- beta-Si3N4 (P63/m), Hf on Si's site next to Mg on Si's site: PBE0 (remark: the host may rearrange around Hf_Si–Mg_Si(+1)) transition level ε(+/0) measured from the VBM 0.58 eV
- triclinic cobalt pyroborate (Co2B2O5) (P-1, #2), (10-1) face, top layer O, then Co, from the bulk band edges: HSE surface ionization energy 6.60 eV
- orthorhombic BiTi8O7 (Cmmm, #65), dilute Cu impurity: r²SCAN (remark: it replaces Bi) enthalpy of solution at saturation -0.80 eV, ΔV on adding the solute -11.0 Å³ per solute atom
- monolayer HfSSe stacked on monolayer W0.75Mo0.25Se2: r2SCAN+rVV10 interfacial binding energy (Eb) 15.67 meV/Å², interlayer distance d 3.541 Å, interface dipole energy 0.066 eV
- amorphous Ge22As44Se34: r2SCAN+rVV10 (remark: a learned potential made the glass) cv (harmonic, 500 K) 0.322 kJ/(kg K), cv (harmonic, 600 K) 0.324 kJ/(kg K)
- tetragonal Sr3EuCl8 (I4/mmm, #139): r2SCAN+rVV10 high-frequency edge of the phonon DOS 226 cm^-1, frequency of the highest longitudinal optical (LO) mode at the Γ point 225 cm^-1, centroid of the phonon DOS 138 cm^-1, equivalent Debye temperature for the first phonon frequency moment 264 K, maximum phonon gap 0 cm^-1, E_ZPE 25.6 meV per atom
- MgCoIn2 (Cmcm): r²SCAN shear modulus 33.3 GPa, Young's modulus of elasticity 85.7 GPa, ν 0.29, density ρ 6.80 g cm⁻³, bulk modulus of elasticity 64.3 GPa, elastic anisotropy index Aᵁ 2.0
- zinc-blende GaAs (F-43m), B on Ga's site next to a vacancy of As: HSE (remark: B_Ga–v_As can rearrange into a lower defect) metastable transition level ε(3+/2+) measured from the VBM 0.34 eV, metastable transition level ε(3+/2+) measured down from the CBM 1.01 eV, metastable transition level ε(+/0) measured from the VBM 0.97 eV, metastable transition level ε(+/0) measured down from the CBM 0.38 eV
- triclinic CaMn2O4 (P-1, #2): r2SCAN+U me* at 9° from [1−10] 0.70 m0, effective electron mass at 7° to the c direction 2.4 m0, me* at 30° from [11−1] 9.5 m0
- monoclinic GaV2O5 (C2/c, #15): r2SCAN+U effective electron mass in the b direction 1.8 m0, electron effective mass along a 1.9 m0, effective electron mass along c* 6.5 m0
- triclinic Sr2As6O11 (P1, #1): r²SCAN (remark: signs depend on the cell's orientation) ionic contribution to the Pockels coefficient r23 -1.59 pm/V, ionic contribution to the Pockels coefficient r32 -1.53 pm/V, ionic contribution to the Pockels coefficient r42 -0.85 pm/V, ionic contribution to the Pockels coefficient r33 -1.20 pm/V, ionic contribution to the Pockels coefficient r22 -0.98 pm/V, ionic contribution to the Pockels coefficient r61 1.35 pm/V
- rhombohedral ordered Hf0.25Ti1.75CN (R3m, #160), bismuth incorporated on the titanium sublattice (BiTi) (site 6 of 7), Bi doping level: 4.76%: GGA-PBEsol average DOS within approximately ±0.4 eV of the Fermi level 0.287 states/eV per atom
- Ca2MgAu3Ge4 (P-4m2): r²SCAN Fermi-level DOS including spin-orbit effects 0.30 per eV per atom
- PbSe (110) [Fm-3m]/Ca2SiO4 (100) [Pnma] interface: r2SCAN+rVV10 with HSE06 band edges ΔEv (film relative to the substrate) 3.02 eV
- I41/a BaMoO4(001) on F-43m GaAs(110), fit 2: r2SCAN+rVV10 work of separation 0.444 J m⁻², shortest interatomic distance across the interface 2.09 Å, interface dipole potential -1.38 eV
- cubic Fe2TiSi (Fm-3m, #225), (110) face: RPBE Ead of N using RPBE -1.62 eV
- C12H9CdN3O4 (P-1): r2SCAN+rVV10 electron effective mass 4.50 m0
- Yb(OH)2Cl (Pnma): r2SCAN+rVV10 300 K effective density of valence-band states NV 1.2e+20 per cm³, splitting between the top valence band and the next same-spin band 0.02 eV
- orthorhombic barium trisulfide (BaS3) (P21212, #18), mobile electrons: r2SCAN+SOC Seebeck coefficient (1e+18 cm⁻³ doping, 300 K) -437 uV/K, Seebeck coefficient (1e+19 cm⁻³ doping, 300 K) -244 uV/K, Seebeck coefficient (1e+20 cm⁻³ doping, 300 K) -88 uV/K, Seebeck coefficient (1e+21 cm⁻³ doping, 300 K) -29 uV/K
- monolayer LaOCl stacked on monolayer PbFI: HSE06 with r2SCAN's spin-orbit shift calculated Eg(bottom layer) 2.77 eV, calculated Eg(top layer) 5.90 eV
- Sc2In4O9 (P-3c1), Tb on In's site, site 4d at 1/3 2/3 0.31, in the growth that favours it most: r2SCAN with HSE06 band edges energy of formation for net charge 0 with the electron chemical potential at the VBM 0.18 eV
- rhombohedral LaInPO (R-3m, #166), for T = 600 K: r²SCAN frequency below which phonons contribute 50% of κL 43 cm^-1, frequency below which phonons contribute 90% of κL 110 cm^-1
- trigonal LaGdPI2 (P3m1, #156): HSE calculated band gap 0.00 eV
- monoclinic stannic selenite (Sn(SeO3)2) (P21/c, #14), p-type carriers: r2SCAN+SOC maximum PF/τ at 300 K 8.0 ×10¹⁰ W/(m K² s), maximum PF/τ at 600 K 15 ×10¹⁰ W/(m K² s), maximum PF/τ at 900 K 20 ×10¹⁰ W/(m K² s)